{"formula": "Sc4In2N", "sg": "I4/mmm", "xc": "r2SCAN", "unit cell volume [Å³]": 288.9, "number of atoms in the cell": 14, "volume per atom [Å³]": 20.64}
{"formula": "HfNbMo2", "sg": "#10", "xc": "PET-MAD-S 1.6 (machine-learned potential)", "cell volume V [Å³]": 69.90, "number of atoms in the cell": 4}
{"formula": "La2HfSe5", "sg": "#62", "xc": "r2SCAN", "cell volume V (32 atoms) [Å³]": 801.0, "volume per atom [Å³]": 25.03}
{"formula": "BeCd3Te4", "sg": "#38", "xc": "PBEsol", "cell volume [Å³]": 493.7, "number of atoms in the cell": 16, "volume per atom [Å³]": 30.86}
{"formula": "full-Heusler MnCo2Al", "xc": "TPSS", "unit cell volume (16 atoms) [Å³]": 180.0}
{"formula": "SrCaSi", "sg": "#62", "xc": "PBE", "volume of the conventional unit cell (12 atoms) [Å³]": 364.7}
{"formula": "MnInV2O8", "sg": "#12", "xc": "MACE-MPA-0 (machine-learned potential)", "cell volume V [Å³]": 324.6, "number of atoms in the cell": 24}
{"formula": "HfS2", "sg": "#205", "xc": "LDA", "cell volume [Å³]": 235.6, "number of formula units Z": 4}
{"formula": "Ba2ScAlS5", "sg": "Cmc21", "xc": "r2SCAN+rVV10", "conventional cell volume (Z = 4) [Å³]": 893.9}
{"formula": "TaRuBi", "sg": "#216", "xc": "LDA", "cell volume V [Å³]": 237.2, "number of formula units Z": 4}
{"formula": "Cm3Pd2Ga5Al4", "sg": "#71", "xc": "r2SCAN", "unit-cell volume [Å³]": 524.4, "number of atoms in the cell": 28}
{"formula": "CuAsSe4", "sg": "#109", "xc": "PBEsol", "cell volume [Å³]": 523.8, "number of atoms in the cell": 24}
{"formula": "Cd8ZnHg3S2Se10", "sg": "#1", "xc": "r2SCAN", "volume of the conventional unit cell (24 atoms) [Å³]": 668.7}
{"formula": "Rb2MgSiTe4", "sg": "I-42m", "xc": "r2SCAN", "volume of the unit cell [Å³]": 568.5, "number of atoms in the cell": 16, "volume per atom [Å³]": 35.53}
{"formula": "K2Sn2Se5", "sg": "#15", "xc": "r2SCAN+rVV10", "unit cell volume (Z = 4) [Å³]": 1067}
{"formula": "Y3Sc2Al3O12", "sg": "Ia-3d", "xc": "r2SCAN", "volume of the unit cell (160 atoms) [Å³]": 1875}